DFT results

Ba5V3O12F (P6_3/m), Mo-on-vanadium substitution; r²SCAN with HSE06 band edges; transition level above valence band (+1/0): 4.32 eV; transition level below conduction band (+1/0): 1.37 eV; transition level above valence band (0/-1): 5.33 eV
intermetallic Zr2Pt3Ga5 (Cmc2_1); r2SCAN; mean Bader charge (Zr): 1.68 e; mean Bader charge (Pt): -1.68 e; mean Bader charge (Ga): 0.33 e
ordered In0.125Ga0.875As (F-43m), Ga vacancy, 24g (0.0, 0.25, 0.25), in the defect's most favourable growth limit; r²SCAN with HSE06 band edges; formation energy with Fermi level at valence band top (charge +1): 1.97 eV; formation energy with Fermi level at valence band top (charge 0): 2.57 eV; formation energy with Fermi level at valence band top (charge -2): 3.57 eV; formation energy with Fermi level at valence band top (charge -3): 4.28 eV
Rb3Pr3P4S16 (P-1), N on S's site, site 2i at 0.45 0.1 0.38; r²SCAN+rVV10 with HSE06 band edges (remark: further charges may be stable; 4f levels left out); transition level above valence band (+1/-1): 0.94 eV; transition level below conduction band (+1/-1): 2.33 eV